Simulation summary

formula	symmetry	method	lowest optical phonon at the zone centre (negative if imaginary) [cm⁻¹]
ZrTi2W	P4/mmm, no. 123	EAM (force field)	131.4
FeB-type HfSi	-	HSE06	110.7